Simulation summary

We ran r²SCAN, intrinsic part, bands filled at 300 K on BiGe2Te4 (Cmcm) and found that its r2SCAN spin Hall conductivity with spin polarization parallel to the spin current is 77 ħ/e S/cm and its σ_SH (r2SCAN) is 123 ħ/e S/cm.